DFT results

SrRuO3 (strontium ruthenium oxide) (C222_1, orthorhombic), Va_O^× center, Wyckoff 8c, x = 0.24, y = 0.41, z = 0.72, oxygen-rich / r²SCAN / unrelaxed defect formation energy 3.73 eV / total moment difference (final − initial) 0.4 μ_B